Within r2SCAN+rVV10, Cl2 S2 Sr3 (No. 12) is found to have a volume of the unit cell (Z = 2) of 440.3 Å³.
Within SCAN+rVV10, Ba2 Ge2 Rh1 Ru1 (No. 115) is found to have a cell volume (Z = 1) of 154.8 Å³.